Computed values

According to r2SCAN + SOC, p-type transport in SrYCuTe2S [Cmcm] (remark: The undoped crystal's own electrons and holes change the coefficient by 10 μV/K or more up to 10¹⁸ per cm³ at 900 K, and the second set's often at heavier doping and lower temperature too. Those values hang on the gap, and on giving electrons and holes the same relaxation time. r2SCAN usually makes a gap too narrow. HSE06 gives these bands a gap of 1.04 eV) has a S at carrier concentration 1e+18 cm⁻³ and T = 600 K of 553 μV K⁻¹, a S at carrier concentration 1e+19 cm⁻³ and T = 600 K of 361 μV K⁻¹, a S at carrier concentration 1e+20 cm⁻³ and T = 600 K of 188 μV K⁻¹ and a S at carrier concentration 1e+21 cm⁻³ and T = 600 K of 60 μV K⁻¹.
According to HSE06 + SOC, n-type conduction in Bi2TiO5 [Cmc21] has a S at carrier concentration 1e+18 cm⁻³ and T = 600 K of -540 μV K⁻¹, a S at carrier concentration 1e+19 cm⁻³ and T = 600 K of -344 μV K⁻¹, a S at carrier concentration 1e+20 cm⁻³ and T = 600 K of -164 μV K⁻¹ and a S at carrier concentration 1e+21 cm⁻³ and T = 600 K of -39 μV K⁻¹.
At the HSE06 + SOC level, holes in Ba4Te3Se [Cmmm] shows a S at carrier concentration 1e+18 cm⁻³ and T = 600 K of 585 μV K⁻¹, a S at carrier concentration 1e+19 cm⁻³ and T = 600 K of 388 μV K⁻¹, a S at carrier concentration 1e+20 cm⁻³ and T = 600 K of 203 μV K⁻¹ and a S at carrier concentration 1e+21 cm⁻³ and T = 600 K of 79 μV K⁻¹.
At the r2SCAN + SOC level, p-type transport in cesium hexafluoroarsenate [R-3] (remark: The holes are so heavy that they may hop rather than move in bands, which the calculation assumes) shows a S at carrier concentration 1e+18 cm⁻³ and T = 600 K of 938 μV K⁻¹, a S at carrier concentration 1e+19 cm⁻³ and T = 600 K of 739 μV K⁻¹, a S at carrier concentration 1e+20 cm⁻³ and T = 600 K of 541 μV K⁻¹ and a S at carrier concentration 1e+21 cm⁻³ and T = 600 K of 342 μV K⁻¹.
According to HSE06 + SOC, n-type conduction in 3R-tungsten disulphide [R3m] has a S at carrier concentration 1e+18 cm⁻³ and T = 600 K of -647 μV K⁻¹, a S at carrier concentration 1e+19 cm⁻³ and T = 600 K of -450 μV K⁻¹, a S at carrier concentration 1e+20 cm⁻³ and T = 600 K of -265 μV K⁻¹ and a S at carrier concentration 1e+21 cm⁻³ and T = 600 K of -117 μV K⁻¹.
At the r2SCAN + SOC level, p-type transport in ordered Cs0.25Na0.75Li3GeO4 [I4/m] shows a S at carrier concentration 1e+18 cm⁻³ and T = 600 K of 761 μV K⁻¹, a S at carrier concentration 1e+19 cm⁻³ and T = 600 K of 562 μV K⁻¹, a S at carrier concentration 1e+20 cm⁻³ and T = 600 K of 364 μV K⁻¹ and a S at carrier concentration 1e+21 cm⁻³ and T = 600 K of 171 μV K⁻¹.
According to r2SCAN + SOC, p-type transport in sodium monouranate [Pbam] has a S at carrier concentration 1e+18 cm⁻³ and T = 600 K of 747 μV K⁻¹, a S at carrier concentration 1e+19 cm⁻³ and T = 600 K of 548 μV K⁻¹, a S at carrier concentration 1e+20 cm⁻³ and T = 600 K of 351 μV K⁻¹ and a S at carrier concentration 1e+21 cm⁻³ and T = 600 K of 166 μV K⁻¹.
According to r2SCAN + SOC, n-type conduction in magnesium nitrate [Pa-3] (remark: The electrons are so heavy that they may hop rather than move in bands, which the calculation assumes) has a S at carrier concentration 1e+18 cm⁻³ and T = 600 K of -883 μV K⁻¹, a S at carrier concentration 1e+19 cm⁻³ and T = 600 K of -684 μV K⁻¹, a S at carrier concentration 1e+20 cm⁻³ and T = 600 K of -486 μV K⁻¹ and a S at carrier concentration 1e+21 cm⁻³ and T = 600 K of -286 μV K⁻¹.
At the r2SCAN + SOC level, holes in BaTi2O5 [Pnma] (remark: The holes are so heavy that they may hop rather than move in bands, which the calculation assumes) shows a S at carrier concentration 1e+18 cm⁻³ and T = 600 K of 813 μV K⁻¹, a S at carrier concentration 1e+19 cm⁻³ and T = 600 K of 614 μV K⁻¹, a S at carrier concentration 1e+20 cm⁻³ and T = 600 K of 416 μV K⁻¹ and a S at carrier concentration 1e+21 cm⁻³ and T = 600 K of 215 μV K⁻¹.
At the HSE06 + SOC level, n-type conduction in SrGa2As2 [P2/m] shows a S at carrier concentration 1e+18 cm⁻³ and T = 600 K of -413 μV K⁻¹, a S at carrier concentration 1e+19 cm⁻³ and T = 600 K of -243 μV K⁻¹, a S at carrier concentration 1e+20 cm⁻³ and T = 600 K of -159 μV K⁻¹ and a S at carrier concentration 1e+21 cm⁻³ and T = 600 K of -76 μV K⁻¹.
At the HSE06 + SOC level, p-type transport in ordered Bi2Se2.5S0.5 [C2/m] shows a S at carrier concentration 1e+18 cm⁻³ and T = 600 K of -94 μV K⁻¹, a S at carrier concentration 1e+19 cm⁻³ and T = 600 K of -69 μV K⁻¹, a S at carrier concentration 1e+20 cm⁻³ and T = 600 K of 147 μV K⁻¹ and a S at carrier concentration 1e+21 cm⁻³ and T = 600 K of 112 μV K⁻¹.
According to HSE06, n-type conduction in monoclinic thulium niobate has a S at carrier concentration 1e+18 cm⁻³ and T = 600 K of -768 μV K⁻¹, a S at carrier concentration 1e+19 cm⁻³ and T = 600 K of -570 μV K⁻¹, a S at carrier concentration 1e+20 cm⁻³ and T = 600 K of -374 μV K⁻¹ and a S at carrier concentration 1e+21 cm⁻³ and T = 600 K of -188 μV K⁻¹.